## Sr23SiO24 in Pm
r2SCAN meta-GGA results
total spin moment: 0.00 μB/formula unit

## BeHgGe2As4 in I-4
r²SCAN+rVV10 results
total magnetic moment: 0.00 μB per formula unit

## Gd2WO6 in P212121
r2SCAN meta-GGA results
magnetic moment: 0.00 μB per formula unit

## Li3CuO2 in Ibam
rev-vdW-DF2 results
magnetic moment: 0.00 μB per formula unit

## Li6O4 in P3m1
r2SCAN meta-GGA results
total spin moment per formula unit: 0.00 μB

## PON in Cc
r²SCAN+rVV10 results
magnetic moment: 0.00 μB per formula unit

## ZnH2 in I-42d
r2SCAN meta-GGA results
total spin moment per formula unit: 0.00 μB

## Np3ScRb4Te8 in R-3m
r²SCAN+rVV10 results
total spin moment: 12.0 μB/formula unit